Computed values

With DFT-HSE06, we obtain for a statistically disordered mixed crystal of CuAlxFe1−xS2 (x = 0.5) in I-42d, No. 122 a calculated band gap of 1.8 eV. Calculations on Ag2In8Ga3 in Cmmm with DFT-r2SCAN yield a permittivity at 633 nm (ε1) of -34 and a permittivity at 633 nm (ε2) of 22. Calculations on Mn3Fe(PO4)6 in R3, No. 146 with r2SCAN+U yield a mean Bader charge (Mn) of 2.17 e, a mean Bader charge (Fe) of 2.11 e, a mean Bader charge (P) of 3.90 e and a mean Bader charge (O) of -1.33 e. Calculations on interstitial Ru in NaYRuH6 in F-43m with r2SCAN with HSE06 band edges (remark: further charges may be stable) yield a unpaired electrons (charge +2) of 0.00, a unpaired electrons (charge +1) of 1 and a unpaired electrons (charge 0) of 2.